compound & space group & method & result \\
\hline
Ag$_{2}$NaPS$_{4}$ & P$\bar{4}$2c, No. 112 & MACE-MPA-0+D3(BJ) (machine-learned potential) & volume of the unit cell 354.6 Å³; number of atoms in the cell 16; volume per atom 22.16 Å³ \\
cubic BaTiO3 & Pm-3m & DFT-r2SCAN & volume of the unit cell 63.71 Å³; number of formula units Z 1 \\
C40 tantalum disilicide & - & r2SCAN-L & volume of the unit cell (Z = 3) 130.7 Å³ \\
BiGeLiS$_{3}$ & P3m1, No. 156 & MACE-MPA-0 (machine-learned potential) & volume of the unit cell 129.4 Å³; number of formula units Z 1 \\
CdCs$_{4}$Ge$_{2}$Mg & C2/m, No. 12 & PET-MAD-S 1.6+D3(BJ) (machine-learned potential) & volume of the unit cell (16 atoms) 656.0 Å³ \\
CdSb$_{4}$Sn$_{2}$Zn & I$\bar{4}$, No. 82 & DFT-HSE06 & volume of the unit cell 532.3 Å³; number of formula units Z 2 \\
PdNi5Al6 & C2/m & MACE-MPA-0 (machine-learned potential) & volume of the unit cell (Z = 2) 298.6 Å³ \\
AsGa$_{2}$N & P3m1, No. 156 & LAK & volume of the unit cell 69.95 Å³; number of formula units Z 1; volume per atom 17.49 Å³ \\
Hf$_{5}$InLa$_{3}$S$_{10}$Se$_{3}$ & C2/m, No. 12 & DFT-r2SCAN & volume of the unit cell (Z = 4) 2139 Å³; volume per atom 24.31 Å³ \\
Ni$_{2}$Si$_{3}$ & P6$_{3}$/mmc, No. 194 & DFT-r2SCAN & volume of the unit cell 128.1 Å³; number of atoms in the cell 10; volume per atom 12.80 Å³ \\
Al$_{3}$AsP$_{2}$ & I$\bar{4}$m2, No. 119 & PET-MAD-S 1.6 (machine-learned potential) & volume of the unit cell 255.6 Å³; number of formula units Z 2 \\
In$_{2}$N$_{4}$ScY & Pmmm, No. 47 & PET-MAD-S 1.6 (machine-learned potential) & volume of the unit cell (8 atoms) 102.7 Å³ \\
sodium peroxide & Immm, No. 71 & DFT-PBE & volume of the unit cell (8 atoms) 109.1 Å³; volume per atom 13.64 Å³ \\
EuPd4Bi12 & Im-3 & PBE+U & volume of the unit cell (34 atoms) 1006 Å³; volume per atom 29.60 Å³ \\
GeO$_{4}$Pt & I4$_{1}$md, No. 109 & MACE-MPA-0 (machine-learned potential) & volume of the unit cell (24 atoms) 254.7 Å³; volume per atom 10.61 Å³ \\
Mg$_{3}$O$_{4}$Zn & Imm2, No. 44 & rigid-ion Morse (force field) & volume of the unit cell 178.5 Å³; number of formula units Z 2; volume per atom 11.16 Å³ \\